Calculated properties

[r2SCAN] chalcopyrite CuInS2 (I-42d): unit-cell volume (Z = 4) = 339.4 Å³